{"compound": "Rb2PtRh2S4 (rubidium platinum rhodium sulfide)", "space_group": "Fmmm", "method": "DFT-r2SCAN", "energy above hull (E_hull) [meV atom⁻¹]": 48, "cohesive energy per atom [eV atom⁻¹]": 4.14, "electronic DOS g(EF) [per eV per atom]": 0.29, "γ_bare [mJ/(mol K²)]": 6.21, "theoretical density [g/cm^3]": 5.32, "ΔEf with SOC [eV atom⁻¹]": -0.811}
{"compound": "Cu6MnWSe8 (copper manganese tungsten selenide)", "space_group": "P-4m2", "method": "DFT-r2SCAN", "energy above hull (E_hull) [meV atom⁻¹]": 10, "cohesive energy per atom [eV atom⁻¹]": 3.80, "electronic DOS g(EF) [per eV per atom]": 0.23, "γ_bare [mJ/(mol K²)]": 8.6, "theoretical density [g/cm^3]": 5.96, "ΔEf with SOC [eV atom⁻¹]": -0.367}
{"compound": "SrMg2Ag3", "space_group": "Cmcm", "method": "DFT-r2SCAN", "energy above hull (E_hull) [meV atom⁻¹]": 55, "cohesive energy per atom [eV atom⁻¹]": 2.49, "electronic DOS g(EF) [per eV per atom]": 0.43, "γ_bare [mJ/(mol K²)]": 6.06, "theoretical density [g/cm^3]": 5.30}
{"compound": "Na5Np3O12 (sodium neptunium oxide)", "space_group": "P-62m", "method": "DFT-r2SCAN", "energy above hull (E_hull) [meV atom⁻¹]": 33, "cohesive energy per atom [eV atom⁻¹]": 5.25, "electronic DOS g(EF) [per eV per atom]": 0.73, "γ_bare [mJ/(mol K²)]": 34.2, "theoretical density [g/cm^3]": 6.16, "ΔEf with SOC [eV atom⁻¹]": -2.664}
{"compound": "IrNb3Te6 (iridium niobium telluride)", "space_group": "P6322", "method": "DFT-r2SCAN", "energy above hull (E_hull) [meV atom⁻¹]": 137, "cohesive energy per atom [eV atom⁻¹]": 4.42, "electronic DOS g(EF) [per eV per atom]": 0.50, "γ_bare [mJ/(mol K²)]": 11.9, "theoretical density [g/cm^3]": 8.46, "ΔEf with SOC [eV atom⁻¹]": -0.399}
{"compound": "perovskite-type HoRh3B", "method": "DFT-r2SCAN", "energy above hull (E_hull) [meV atom⁻¹]": 0.0, "electronic DOS g(EF) [per eV per atom]": 0.62, "γ_bare [mJ/(mol K²)]": 7.25, "theoretical density [g/cm^3]": 11.18, "net non-4f magnetic moment [μB per formula unit]": 0.50}
{"compound": "intermetallic ScCu6Al", "space_group": "Pm-3", "method": "DFT-r2SCAN", "energy above hull (E_hull) [meV atom⁻¹]": 106, "cohesive energy per atom [eV atom⁻¹]": 4.00, "electronic DOS g(EF) [per eV per atom]": 0.21, "γ_bare [mJ/(mol K²)]": 3.92, "theoretical density [g/cm^3]": 7.20}
{"compound": "Pd3SnSb (palladium tin antimonide)", "space_group": "Cm", "method": "DFT-r2SCAN", "energy above hull (E_hull) [meV atom⁻¹]": 78, "cohesive energy per atom [eV atom⁻¹]": 4.03, "electronic DOS g(EF) [per eV per atom]": 0.36, "γ_bare [mJ/(mol K²)]": 4.25, "theoretical density [g/cm^3]": 9.72, "ΔEf with SOC [eV atom⁻¹]": -0.403}